Calculated properties

When Y4Zn [C2/m] is calculated with DFT (r2SCAN), the electronic DOS at the Fermi energy is 0.82 per eV per atom.

We ran DFT (r2SCAN) on Ba2Ga3Si [No. 69] and found that its electronic DOS at the Fermi energy is 0.40 per eV per atom.

When LaS4SrY2 [No. 10] is calculated with DFT (r2SCAN), the electronic DOS at the Fermi energy is 0.41 per eV per atom.

When Co3TiZn2 [No. 65] is calculated with DFT (r2SCAN), the electronic DOS at the Fermi energy is 0.29 per eV per atom.

When Cu2HfZn2 [No. 59] is calculated with DFT (r2SCAN), the electronic DOS at the Fermi energy is 0.40 per eV per atom.

When beta-PtZr is calculated with DFT (r2SCAN), the electronic DOS at the Fermi energy is 0.94 per eV per atom.

When Mn3Pd12Sb [No. 123] is calculated with DFT (r2SCAN), the electronic DOS at the Fermi energy is 0.60 per eV per atom.

We ran DFT (r2SCAN) on Fe2P2Sr [No. 139] and found that its electronic DOS at the Fermi energy is 0.14 per eV per atom.

We ran DFT (r2SCAN) on Mg3CuIn [C2/m] and found that its electronic DOS at the Fermi energy is 0.31 per eV per atom.

When La6AgIn3 [P21/m] is calculated with DFT (r2SCAN), the electronic DOS at the Fermi energy is 0.87 per eV per atom.

We ran DFT (r2SCAN) on Mg3NbPt4 [P4/mmm] and found that its electronic DOS at the Fermi energy is 0.36 per eV per atom.

When AgAl2Ga [No. 15] is calculated with DFT (r2SCAN), the electronic DOS at the Fermi energy is 0.33 per eV per atom.

We ran DFT (r2SCAN) on B2Ir5Mn2Sn [No. 127] and found that its electronic DOS at the Fermi energy is 0.17 per eV per atom.

We ran DFT (r2SCAN) on Cu2NbPd2 [No. 12] and found that its electronic DOS at the Fermi energy is 0.33 per eV per atom.

When V2Zn [No. 11] is calculated with DFT (r2SCAN), the electronic DOS at the Fermi energy is 0.73 per eV per atom.

We ran DFT (r2SCAN) on Ag8Ga6Mg [No. 148] and found that its electronic DOS at the Fermi energy is 0.31 per eV per atom.

We ran DFT (r2SCAN) on YAgAu4 [F-43m] and found that its electronic DOS at the Fermi energy is 0.49 per eV per atom.

We ran DFT (r2SCAN) on ytterbium nickel borocarbide [No. 139] and found that its electronic DOS at the Fermi energy is 0.45 per eV per atom.

We ran DFT (r2SCAN) on Sc5Mg4Al [P4/mmm] and found that its electronic DOS at the Fermi energy is 0.80 per eV per atom.

When AgPt2Te3 [No. 164] is calculated with DFT (r2SCAN), the electronic DOS at the Fermi energy is 0.15 per eV per atom.

When Sc4Rh2CuZn [R-3m] is calculated with DFT (r2SCAN), the electronic DOS at the Fermi energy is 0.61 per eV per atom.

We ran DFT (r2SCAN) on V14WFe [Cmmm] and found that its electronic DOS at the Fermi energy is 1.25 per eV per atom.

We ran DFT (r2SCAN) on La3OSn2 [No. 62] and found that its electronic DOS at the Fermi energy is 0.37 per eV per atom.

We ran DFT (r2SCAN) on Ga2Mg3PtY3 [No. 189] and found that its electronic DOS at the Fermi energy is 0.56 per eV per atom.

When ScPdGe [Pnma] is calculated with DFT (r2SCAN), the electronic DOS at the Fermi energy is 0.55 per eV per atom.

We ran DFT (r2SCAN) on CNNb4Sn2 [No. 164] and found that its electronic DOS at the Fermi energy is 0.42 per eV per atom.

We ran DFT (r2SCAN) on La6CoIr2Pd [R3] and found that its electronic DOS at the Fermi energy is 0.68 per eV per atom.

We ran DFT (r2SCAN) on Al3La2MgPt2 [No. 8] and found that its electronic DOS at the Fermi energy is 0.79 per eV per atom.

When AsHf2Rh [No. 11] is calculated with DFT (r2SCAN), the electronic DOS at the Fermi energy is 0.59 per eV per atom.

We ran r²SCAN+U on Ag6Cl12Np [No. 148] and found that its electronic DOS at the Fermi energy is 0.26 per eV per atom.

When Al4CoGdSi2 [No. 123] is calculated with DFT (r2SCAN), the electronic DOS at the Fermi energy is 0.21 per eV per atom.

We ran DFT (r2SCAN) on Bi2GaPd3 [No. 36] and found that its electronic DOS at the Fermi energy is 0.26 per eV per atom.